Computed values

At the PBEsol level, the sodium gallium telluride NaGaTe₂ (I4̄2d) shows a volume of the conventional unit cell (Z = 4) of 527.6 Å³.
According to PBEsol, LiCu2Ge (Fm-3m) has a volume of the conventional unit cell of 196.1 Å³ and a number of atoms in the cell of 16.
According to PET-MAD-S 1.6 (machine-learned potential), Bi₂O₂Se (I4/mmm) has a volume of the conventional unit cell of 185.7 Å³ and a number of atoms in the cell of 10.
At the r2SCAN level, TlSeO₃ (P2₁/c) shows a volume of the conventional unit cell of 329.6 Å³, a number of atoms in the cell of 20 and a volume per atom of 16.48 Å³.
At the r2SCAN level, Ba3PCl3 (Pm-3m) shows a volume of the conventional unit cell (Z = 1) of 261.3 Å³.
According to r2SCAN+U, BaNi(SeO₄)₂ (R3̄) has a volume of the conventional unit cell (hexagonal axes) of 490.0 Å³ and a number of formula units Z of 3.
According to r2SCAN0, SiI₄ (Pa3̄) has a volume of the conventional unit cell of 1860 Å³ and a number of atoms in the cell of 40.
According to r2SCAN, the chromium carbide Cr₃C₂ (Pnma) has a volume of the conventional unit cell of 178.2 Å³ and a number of atoms in the cell of 20.
According to r2SCAN, the nickel chromium titanium sulfide NiCrTiS₄ (Imma) has a volume of the conventional unit cell (28 atoms) of 479.4 Å³.
According to r2SCAN+rVV10, In₂SeS (P3̄m1) has a volume of the conventional unit cell of 223.6 Å³ and a number of formula units Z of 2.
At the PBE+D3 level, MgCd2Te3 (P3m1) shows a volume of the conventional unit cell (Z = 1) of 204.0 Å³.
According to r2SCAN, Na2NbH6 (I4/mmm) has a volume of the conventional unit cell (36 atoms) of 406.8 Å³.
According to r2SCAN, the cadmium aluminum oxide CdAl₂O₄ (Imma) has a volume of the conventional unit cell (Z = 4) of 295.5 Å³ and a volume per atom of 10.55 Å³.
At the r2SCAN level, the manganese nitride Mn₃N (Amm2) shows a volume of the conventional unit cell (8 atoms) of 96.08 Å³.
At the PBEsol level, HfTiGeSi₃ (C2) shows a volume of the conventional unit cell of 182.6 Å³ and a number of formula units Z of 2.
According to PBEsol, Ti₂RuNiAl₂ intermetallic (P6̄m2) has a volume of the conventional unit cell (Z = 1) of 84.31 Å³.
According to r2SCAN, the lanthanum scandium aluminum oxide La₂ScAlO₆ (P6̄m2) has a volume of the conventional unit cell (Z = 1) of 143.3 Å³ and a volume per atom of 14.33 Å³.
At the r2SCAN level, low-temperature Ni₃Sn₂ shows a volume of the conventional unit cell (Z = 4) of 297.0 Å³.
At the PET-MAD-S 1.6 (machine-learned potential) level, NaAgSc₂TeSe₃ (Pmmm) shows a volume of the conventional unit cell of 182.9 Å³ and a number of atoms in the cell of 8.
At the r2SCAN+SOC level, HfCuGe (P63/mmc) shows a volume of the conventional unit cell (Z = 2) of 95.09 Å³.
According to r2SCAN, GaBN2 (P21) has a volume of the conventional unit cell of 789.6 Å³ and a number of atoms in the cell of 80.
According to r2SCANh, Y₆O₈(O₂) (C2/m) has a volume of the conventional unit cell of 423.0 Å³, a number of formula units Z of 2 and a volume per atom of 13.22 Å³.
At the r2SCAN level, La₃Mg₂Pd₃In intermetallic (Ama2) shows a volume of the conventional unit cell (Z = 4) of 868.0 Å³ and a volume per atom of 24.11 Å³.
At the HSEsol level, SnGeS3 (P21/c) shows a volume of the conventional unit cell of 501.0 Å³ and a number of formula units Z of 4.
At the SCAN+rVV10 level, BaCaSr₄In₂O₂ (I4/mmm) shows a volume of the conventional unit cell of 550.2 Å³, a number of formula units Z of 2 and a volume per atom of 27.51 Å³.
According to r2SCAN+SOC, SnGe₂N₄ (Pm) has a volume of the conventional unit cell of 190.4 Å³ and a number of formula units Z of 2.
At the r2SCAN+SOC level, the lanthanum gallium germanide LaGa₂Ge₂ (P3̄m1) shows a volume of the conventional unit cell of 114.0 Å³ and a number of formula units Z of 1.
At the r2SCAN level, CaPd7Te2 (I4/mmm) shows a volume of the conventional unit cell (Z = 2) of 375.8 Å³.
According to r2SCAN+rVV10, Zr₄P₃Te₂ (R3̄m) has a volume of the conventional unit cell (hexagonal axes) of 600.2 Å³ and a number of formula units Z of 3.
According to PBEsol, Mg₂Be₂SSe₃ (P3m1) has a volume of the conventional unit cell of 163.8 Å³ and a number of formula units Z of 1.
At the BEEF-vdW level, W₃SeS (Cmcm) shows a volume of the conventional unit cell (Z = 4) of 364.0 Å³.
According to PET-MAD-S 1.6 (machine-learned potential), Ti2Si (P4/nmm) has a volume of the conventional unit cell (6 atoms) of 94.41 Å³.